Computed values

| Formula | Symmetry | Case | Theory | Remark | Result |
|---|---|---|---|---|---|
| Co₃InAl₂ | P4/mmm, tetragonal | - | HSEsol | without LO-TO splitting | maximum zone-center phonon frequency (no LO-TO splitting) 435 cm^-1 |
| YSc₂N₃ (100) | Pmmn, orthorhombic | slab thickness = 8.1 Å | r²SCAN | - | valence band maximum below the vacuum level 2.82 eV |
| cubic CaO(100)/hexagonal ZnO(101̄0) junction | - | - | r2SCAN+rVV10 with HSE06 band edges | - | valence band lineup (CaO measured from ZnO) 0.106 eV; conduction band lineup (CaO measured from ZnO) 2.90 eV |
| Ba₇Ca₂Mn₃Cr₂O₂₀ | C2/m, monoclinic | - | r2SCAN+U | has imaginary modes; without LO-TO splitting | maximum zone-center phonon frequency (no LO-TO splitting) 912 cm^-1 |
| La₈Bi₄AsTe₃ | R3̄m, rhombohedral | - | r2SCAN+rVV10 | - | bare intraband plasma frequency ħω_p 3.37 eV; energy of the lowest plasmon mode 1.02 eV; above-plasmon transparency window width 0.22 eV; absorptance averaged over the solar spectrum in the opaque limit 64 %; VLT (10 nm film) 43 %; width of the hyperbolic region 0.00 eV |
| BiTiSbO₆ | P312, trigonal | - | r²SCAN | - | d_NN(Ti–O) 1.97 Å; d_NN(Sb–O) 1.98 Å; d_NN(Bi–O) 2.39 Å |
| Mg₂NiS₄ | Cmmm, orthorhombic | - | PBEsol+DMFT | - | maximum long-time d-shell magnetic moment in the paramagnetic phase 0.000 μ_B; highest instantaneous on-site magnetic moment of the d electrons 1.045 μ_B |
| NbCrGaC (112̄0) | P6₃mc, hexagonal | slab thickness = 6.0 Å | HSE | - | DOS near E_F (about ±0.2 eV) 0.269 states/eV per atom |
| monoclinic ZrO₂ | - | Nb_Zr-Ge_Zr associate | r²SCAN | - | metastable trap level E_t − E_v (+1/0) 3.13 eV; metastable trap level E_t − E_v (0/-1) 2.68 eV |
| ZrP₂S₇ | Fddd, orthorhombic | - | r2SCAN+rVV10 | - | average Zr Bader charge 2.16 e; average P Bader charge 1.61 e; average S Bader charge -0.77 e |
| TlEuMo₂O₈ | P4/nnc, tetragonal | - | r²SCAN | - | avg. on-site spring constant k of Tl 20 N/m; avg. on-site spring constant k of Eu 176 N/m; avg. on-site spring constant k of Mo 925 N/m; avg. on-site spring constant k of O 240 N/m |
| Fe₃Al₂Si₄ | Cmcm, orthorhombic | - | r²SCAN | - | λ_ep 0.18; relative contribution of the three lowest phonon branches to λ 13 %; critical temperature for superconductivity 0.00 K; anisotropic T_c 0.00 K; electronic specific heat coefficient γ including electron-phonon enhancement 4.1 mJ/(K² mol of formula units); sum of the spin-up and spin-down DOS at the Fermi energy 0.16 per eV per atom |